{"compound": "orthorhombic ScHf₂Co₄Ge₄", "space_group": "Immm", "method": "r2SCAN", "log moment slope with log volume": 4.06, "hydrostatic bulk modulus [GPa]": 149}
{"compound": "monoclinic NiTeSe₄", "space_group": "C2/m", "method": "r2SCAN+rVV10", "log moment slope with log volume": -4.23, "hydrostatic bulk modulus [GPa]": 37.0}